First-principles data

chalcopyrite ZnSiAs2 (I-42d), temperature: 300, mass of: Si, mass: 65.4 | Boltzmann equation in r2SCAN+rVV10, with Si's mass set to 65.4 | orientation-averaged phonon thermal conductivity at 300 K from the Boltzmann transport equation using r²SCAN and a modified mass for one element: 22.85 W/(m·K) | lattice thermal conductivity along the most conductive direction at 300 K (BTE, r2SCAN, atomic mass of one element changed): 23.03 W/(m·K) | r2SCAN BTE phonon thermal conductivity κ_ph in the direction of poorest heat conduction at 300 K, with one element assigned a different mass: 22.48 W/(m·K) | κ_lat anisotropy ratio (max/min) at 300 K from the r2SCAN phonon BTE with mass substitution on a single element: 1.02 | mean phonon thermal conductivity of the isotopically pure crystal at 300 K from the Boltzmann transport equation in r2SCAN, with the mass of one element altered: 23.39 W/(m·K) | mean relative phonon linewidth at 300 K (BTE, r2SCAN, one element's mass changed): 0.57 %